Computed values

Formula & Symmetry & System & Method & Remark & Result & experiment \\
\hline
PbAs2O6 & P-31m, No. 162 & - & DFT-HSE06 & - & calculated direct gap E_g^dir 4.24 eV; bandgap calculated with spin–orbit coupling (SOC) 3.67 eV; calculated smallest direct gap including spin–orbit coupling (SOC) 4.05 eV & - \\
WGa2MnO8 & Cmmm, No. 65 & - & DFT-HSE06 & - & calculated direct gap E_g^dir 2.32 eV; bandgap calculated with spin–orbit coupling (SOC) 2.32 eV & - \\
PuEr2Cs2S6 & C2/m, No. 12 & - & DFT-HSE06 & 4f levels left out & calculated direct gap E_g^dir 2.20 eV & - \\
thallium gallium ditelluride & I4/mcm, No. 140 & - & optB88-vdW & - & calculated direct gap E_g^dir 0.54 eV & - \\
C12H16Cl2CuN4O8 & P-1, No. 2 & - & DFT-HSE06 & - & calculated direct gap E_g^dir 4.36 eV & - \\
KLaP4O12 & P21 & - & DFT-HSE06 & - & calculated direct gap E_g^dir 7.43 eV; bandgap calculated with spin–orbit coupling (SOC) 7.32 eV & - \\
PtAgSbO6 & P-31c, No. 163 & - & DFT-HSE06 & - & calculated direct gap E_g^dir 0.61 eV & - \\
SnCeCs2S4 & P2/m, No. 10 & - & DFT-HSE06 & - & calculated direct gap E_g^dir 0.91 eV; bandgap calculated with spin–orbit coupling (SOC) 0.82 eV; calculated smallest direct gap including spin–orbit coupling (SOC) 0.82 eV & - \\
cubic cadmium thioindate & - & structure from r2SCAN relaxation & CAM-B3LYP & - & calculated direct gap E_g^dir 4.90 eV & smallest direct gap 2.62 eV (300 K, absorption) \\
YNb(PO4)2(SO4) & Cc & - & DFT-HSE06 & - & calculated direct gap E_g^dir 4.04 eV; bandgap calculated with spin–orbit coupling (SOC) 4.03 eV & - \\
TlP4N7 & Pmn21 & - & DFT-r2SCAN & - & calculated direct gap E_g^dir 4.12 eV; bandgap calculated with spin–orbit coupling (SOC) 3.90 eV & - \\
MgNi2TeO6 & P21/c & - & DFT-HSE06 & - & calculated direct gap E_g^dir 4.06 eV; bandgap calculated with spin–orbit coupling (SOC) 4.04 eV & - \\
Cu3AsS3Se & I-42m, No. 121 & random solid solution & DFT-HSE06 & - & calculated direct gap E_g^dir 0.60 eV & - \\
PdNa2F5 & C2/m, No. 12 & - & DFT-HSE06 & - & calculated direct gap E_g^dir 3.02 eV & - \\
C6H6BClO2 & P21/c & - & r2SCAN+rVV10 & - & calculated direct gap E_g^dir 3.96 eV & - \\
C16H12HgN6O4 & P-1, No. 2 & - & r2SCAN+rVV10 & - & calculated direct gap E_g^dir 2.47 eV; bandgap calculated with spin–orbit coupling (SOC) 2.41 eV & - \\
V2FeAgO7 & P-1, No. 2 & - & DFT-HSE06 & - & calculated direct gap E_g^dir 2.73 eV & - \\
Ga2SiTe & I-42d, No. 122 & - & HSE06+D3 & - & calculated direct gap E_g^dir 1.52 eV; mass density 4.92 g/cm3; energy relative to the most stable decomposition products 37 meV/atom & - \\
MnCa2N3 & C2/c, No. 15 & - & DFT-HSE06 & - & calculated direct gap E_g^dir 1.78 eV & - \\
Na2CaMnF6 & R3 & - & r2SCAN+U & - & calculated direct gap E_g^dir 4.15 eV & - \\
USc2K2S6 & C2/m, No. 12 & - & DFT-HSE06 & - & calculated direct gap E_g^dir 2.64 eV & - \\
davanite (TiK2Si6O15) & - & - & DFT-HSE06 & - & calculated direct gap E_g^dir 5.32 eV; bandgap calculated with spin–orbit coupling (SOC) 5.27 eV & - \\
1T-VS2 & P-3m1 & - & DFT-HSE06 & - & calculated direct gap E_g^dir 0.83 eV & - \\
CuNd3SiS7 & P6_3, No. 173 & - & DFT-HSE06 & 4f levels left out & calculated direct gap E_g^dir 2.71 eV & - \\